DFT results

1. tetragonal Si₇Sn in I-42m: DFT (r2SCAN) lowest optical phonon at the zone centre (negative if imaginary) 117.4 cm⁻¹, mean linear thermal expansion coefficient at 300 K 2.989 10⁻⁶/K, mean Grüneisen parameter at 300 K 0.501, heat capacity at constant pressure at 300 K 163.84 J/(mol K), entropy at 298.15 K 173.04 J/(mol K)
2. Sr4Au9In13 in P-6m2: DFT (r2SCAN) energy above hull 0.0 meV/atom, cohesive energy 3.22 eV/atom, states at Fermi level 0.41 per eV per atom, unenhanced Sommerfeld coefficient 25.0 mJ/(mol K²), density 9.54 g/cm³, formation energy with spin-orbit coupling -0.568 eV/atom
3. chalcopyrite MgSnP₂: DFT-PBEsol mean linear thermal expansion coefficient at 300 K 3.242 10⁻⁶/K, mean Grüneisen parameter at 300 K 0.397, heat capacity at constant pressure at 300 K 88.92 J/(mol K), entropy at 298.15 K 115.76 J/(mol K)
4. Ba2CoAl in R3m: PBEsol+DMFT electronic heat capacity coefficient γ 7.864 mJ/(mol K²)
5. hexagonal InNb₆Te₃Se₅ in P-6: DFT (r2SCAN) energy above hull 21 meV/atom, cohesive energy 4.81 eV/atom, states at Fermi level 0.28 per eV per atom, unenhanced Sommerfeld coefficient 9.9 mJ/(mol K²), density 7.33 g/cm³, formation energy with spin-orbit coupling -0.777 eV/atom
6. BiHg8Cd7O16 in C2/m: r²SCAN, harmonic ratio of the lowest phonon gap's upper edge to its lower (1 if there is no gap) by r2SCAN 1.06, zero-point energy by r2SCAN 43.5 meV per atom, vibrational entropy at 298 K by r2SCAN 1030 J/(mol K)
7. hexagonal IrRh in P-6m2: DFT-PBEsol entropy at 298.15 K 68.56 J/(mol K)
8. tetragonal tantalum monoarsenide (TaAs) in I4₁md, P = 8 GPa: PET-OMAD-S (machine-learned potential) lowest optical phonon at the zone centre (negative if imaginary) 128.4 cm⁻¹, mean linear thermal expansion coefficient at 300 K 5.968 10⁻⁶/K, mean Grüneisen parameter at 300 K 1.631, heat capacity at constant pressure at 300 K 46.34 J/(mol K), entropy at 298.15 K 58.56 J/(mol K)